DFT-PBEsol gives V₃Ir₅ (Amm2, No. 38) a volume of the conventional unit cell (16 atoms) of 216.6 Å³.
PET-MAD-S 1.6 (machine-learned potential) predicts that Si₃P₄ (P31c, No. 159) has a unit cell volume (28 atoms) of 578.6 Å³.
r²SCAN+rVV10 predicts that PSN (Pb₂ScNbO₆) (P4/mmm, No. 123) has a unit cell volume (Z = 1) of 133.2 Å³ and a volume per atom of 13.32 Å³.
DFT-PBEsol predicts that FeAlO₄ (I4₁md, No. 109) has a unit-cell volume (Z = 4) of 213.3 Å³.
DFT-PBEsol predicts that YLiOTe (P3m1, No. 156) has a unit cell volume (4 atoms) of 83.05 Å³.
DFT-PBEsol predicts that WVN (C2/m) has a cell volume of 133.5 Å³, a number of atoms in the cell of 12 and a volume per atom of 11.12 Å³.
DFT-r2SCAN predicts that Al₄TeSeS₂ (Fmm2, No. 42) has a cell volume V of 798.8 Å³, a number of atoms in the cell of 32 and a volume per atom of 24.96 Å³.
PET-MAD-S 1.6 (machine-learned potential) predicts that 2H-SiGe has a cell volume of 85.63 Å³ and a number of formula units Z of 2.
r²SCAN+rVV10 predicts that RuPS (P2₁3, No. 198) has a unit cell volume (12 atoms) of 183.7 Å³.
PET-OMat-S (machine-learned potential) predicts that Zr₂CrIr (Cmmm, No. 65) has a unit cell volume of 140.2 Å³ and a number of atoms in the cell of 8.
DFT-PBEsol gives Y₂ZrP₃ (I4/mmm, No. 139) a cell volume V (12 atoms) of 245.0 Å³.
DFT-PBEsol gives CdZnSSe (P3m1, No. 156) a unit-cell volume (12 atoms) of 282.2 Å³.
Stillinger-Weber (force field) predicts that Cd₃HgTe₄ (R3m, No. 160) has a volume of the conventional unit cell (hexagonal axes) of 813.9 Å³, a number of atoms in the cell of 24 and a volume per atom of 33.91 Å³.
r²SCAN+rVV10 predicts that mercuric cyanamide (HgCN₂) (P2₁/c, No. 14) has a volume of the unit cell of 241.0 Å³ and a number of formula units Z of 4.
DFT-PBEsol predicts that MgTiN₂ (R3̄m, No. 166) has a conventional cell volume (hexagonal axes) of 116.1 Å³, a number of atoms in the cell of 12 and a volume per atom of 9.674 Å³.
PET-MAD-S 1.6 (machine-learned potential) predicts that SnGeC2 (Cm) has a unit cell volume (24 atoms) of 333.6 Å³.